Calculated properties

DFT (r2SCAN) predicts that SrY3(BO3)4 in R32, #155 has a magnetic moment of 1.0 μB per formula unit.
r²SCAN+rVV10 predicts that Ba2NiTiO5 in P4/mmm, #123 has a magnetic moment of 0.00 μB per formula unit.
r²SCAN+rVV10 gives Cs6O2Te in P-31m, #162 a magnetic moment of 0.00 μB per formula unit.
PBE+U predicts that La2CoTi3O10 in I-4m2 (remark: other calculations of this phase find no net moment) has a magnetic moment of 3.01 μB per formula unit.
DFT (r2SCAN) gives Co2TiO5 in Cmcm a magnetic moment of 0.00 μB per formula unit.
r²SCANh gives MgBeSi2As4 in I-4, #82 a magnetic moment of 0.00 μB per formula unit.
DFT-PBEsol predicts that TiV5W3Ag in P4/nmm, #129 has a magnetic moment of 0.00 μB per formula unit.
DFT (r2SCAN) gives NbCoCuIn in F-43m a magnetic moment of 0.00 μB per formula unit.